{"formula": "MgO", "case": "hafnium substituting for magnesium", "xc": "HSE06", "E_ZPL (hole capture, initial charge +1) [eV]": 5.57, "relaxation energy E_rel (hole capture, initial charge +1) [eV]": 1.20, "mean energy of the phonons coupled to hole capture by a centre of charge +1 [meV]": 81, "HR factor S, lower limit (h⁺ capture, charge state +1)": 14.9, "classical hole capture barrier (q = +1) [eV]": 3.96, "emission maximum assuming radiative hole capture by a center of charge +1 [eV]": 4.36}
{"formula": "BaZn₃V₂O₁₀H₂", "sg": "R3̄m, No. 166", "case": "vacant hydrogen site", "xc": "r²SCAN with HSE06 band edges", "remark": "further charges may be stable; By its imaginary polar vibration the perfect crystal would distort at 0 K, and these numbers are for the undistorted form", "0–0 transition energy for electron capture starting from charge state 0 [eV]": 3.47, "structural relaxation energy after a defect of charge 0 captures an electron [eV]": 0.61, "avg. phonon energy (e⁻ capture at q = 0) [meV]": 74, "lower-bound Huang-Rhys factor for capture of an electron by the defect with charge 0": 8.3, "classical barrier for nonradiative electron capture in the 0 charge state [eV]": 3.33, "peak photon energy emitted if electron capture by the 0 charge state is radiative [eV]": 2.86}
{"formula": "cubic antiperovskite Ca3GeO", "sg": "Pm-3m", "case": "interstitial H", "xc": "r²SCAN with HSE06 band edges", "0–0 transition energy for electron capture starting from charge state 0 [eV]": 0.24, "structural relaxation energy after a defect of charge 0 captures an electron [eV]": 0.21, "avg. phonon energy (e⁻ capture at q = 0) [meV]": 24, "lower-bound Huang-Rhys factor for capture of an electron by the defect with charge 0": 9.1, "classical barrier for nonradiative electron capture in the 0 charge state [eV]": 0.00}
{"formula": "Tm6UO12", "sg": "R-3", "case": "Mg on Tm's site", "xc": "r²SCAN with HSE06 band edges", "0–0 transition energy for electron capture starting from charge state 0 [eV]": 2.49, "structural relaxation energy after a defect of charge 0 captures an electron [eV]": 1.25, "avg. phonon energy (e⁻ capture at q = 0) [meV]": 50, "lower-bound Huang-Rhys factor for capture of an electron by the defect with charge 0": 24.9, "classical barrier for nonradiative electron capture in the 0 charge state [eV]": 0.31, "peak photon energy emitted if electron capture by the 0 charge state is radiative [eV]": 1.24}
{"formula": "Na₈CsB₂₁O₃₆", "sg": "I4̄, No. 82", "case": "beryllium substituting for boron, 2c position, (x, y, z) = (0, 0.5, 0.25)", "xc": "r²SCAN with HSE06 band edges", "remark": "further charges may be stable", "0–0 transition energy for electron capture starting from charge state 0 [eV]": 4.44, "structural relaxation energy after a defect of charge 0 captures an electron [eV]": 1.53, "avg. phonon energy (e⁻ capture at q = 0) [meV]": 116, "classical barrier for nonradiative electron capture in the 0 charge state [eV]": 1.39, "peak photon energy emitted if electron capture by the 0 charge state is radiative [eV]": 2.91, "emission linewidth at 300 K for electron capture by the 0 charge state [eV]": 1.00}
{"formula": "TiMgN₂", "sg": "R3̄m, No. 166", "case": "vacant nitrogen site", "xc": "r²SCAN with HSE06 band edges", "remark": "further charges may be stable; By its imaginary polar vibration the perfect crystal would distort at 0 K, and these numbers are for the undistorted form", "E_ZPL (hole capture, initial charge +2) [eV]": 0.80, "relaxation energy E_rel (hole capture, initial charge +2) [eV]": 0.46, "mean energy of the phonons coupled to hole capture by a centre of charge +2 [meV]": 60, "HR factor S, lower limit (h⁺ capture, charge state +2)": 7.8, "classical hole capture barrier (q = +2) [eV]": 0.06}
{"formula": "Zn₂BaSi₂O₇", "sg": "Cmcm, No. 63", "case": "aluminum substituting for silicon", "xc": "r²SCAN with HSE06 band edges", "remark": "further charges may be stable", "0–0 transition energy for electron capture starting from charge state 0 [eV]": 3.53, "structural relaxation energy after a defect of charge 0 captures an electron [eV]": 1.20, "avg. phonon energy (e⁻ capture at q = 0) [meV]": 58, "lower-bound Huang-Rhys factor for capture of an electron by the defect with charge 0": 20.8, "classical barrier for nonradiative electron capture in the 0 charge state [eV]": 1.14, "peak photon energy emitted if electron capture by the 0 charge state is radiative [eV]": 2.34}
{"formula": "andalusite (Al₂SiO₅)", "case": "oxygen interstitial", "xc": "r²SCAN with HSE06 band edges", "E_ZPL (hole capture, initial charge -2) [eV]": 3.91, "relaxation energy E_rel (hole capture, initial charge -2) [eV]": 1.43, "mean energy of the phonons coupled to hole capture by a centre of charge -2 [meV]": 75, "HR factor S, lower limit (h⁺ capture, charge state -2)": 18.9, "classical hole capture barrier (q = -2) [eV]": 1.08, "emission maximum assuming radiative hole capture by a center of charge -2 [eV]": 2.48}